- cubic InMn7N2 (Fm-3m): DFT-r2SCAN volume of the conventional unit cell (Z = 4) 515.2 Å³, volume per atom 12.88 Å³
- GaAl2P3 (Cc): DFT-r2SCAN volume of the conventional unit cell (24 atoms) 491.3 Å³
- monoclinic AuTeI (P2_1/c): optB88-vdW volume of the conventional unit cell (12 atoms) 403.4 Å³
- hexagonal PtNb (P6_3/mmc): PW91 volume of the conventional unit cell 77.88 Å³, number of atoms in the cell 4
- tetragonal MgCa2Li9OF13 (I4/mmm): DFT-r2SCAN volume of the conventional unit cell (Z = 4) 983.8 Å³
- rhombohedral AgAuMgBa (R3m): LAK volume of the conventional unit cell (hexagonal axes, 12 atoms) 352.0 Å³
- orthorhombic ZnAgCd2Sr (Fmm2): MACE-MPA-0 (machine-learned potential) volume of the conventional unit cell 498.2 Å³, number of atoms in the cell 20
- tetragonal Al4NiCoPt2 (P4mm): DFT-HSE06 volume of the conventional unit cell (8 atoms) 103.1 Å³
- tetragonal InHg2AgTe4 (I-42m): DFT-r2SCAN volume of the conventional unit cell (16 atoms) 556.6 Å³, volume per atom 34.79 Å³
- tetragonal GaIn3Pt2 (P-4m2): MACE-MPA-0 (machine-learned potential) volume of the conventional unit cell 129.9 Å³, number of atoms in the cell 6
- rhombohedral NiPtHf2Ge2 (R3m): MACE-MPA-0 (machine-learned potential) volume of the conventional unit cell (hexagonal axes) 327.9 Å³, number of atoms in the cell 18
- hexagonal Nb3SbS6 (P6_322): r2SCAN+rVV10 volume of the conventional unit cell 401.4 Å³, number of atoms in the cell 20